{"compound": "yttrium iridium germanide (YIrGe)", "space_group": "Pnma, orthorhombic", "system": "(110) face, 7.2 Å thick", "method": "HSE06", "remark": "doubtful: it includes the strain energy of another functional's geometry", "E_surf [J/m²]": 1.9}
{"compound": "PdP₃O₉", "space_group": "P1̄, triclinic", "method": "HSE06", "high-frequency dielectric constant ε∞": 2.91, "n": 1.71, "linear birefringence": 0.161, "normal-incidence reflectivity from ε∞": 0.068, "high-frequency polarizability α∞ [Å³ per formula unit]": 16.9}
{"compound": "LaAgO2", "space_group": "R-3m", "method": "r2SCANh", "calculated bandgap [eV]": 4.0}
{"compound": "Sr2Co2GaGe", "space_group": "P4mm", "system": "on the lattice of Sr2Ir2GaGe", "method": "r²SCAN", "calculated bandgap [eV]": 0.0}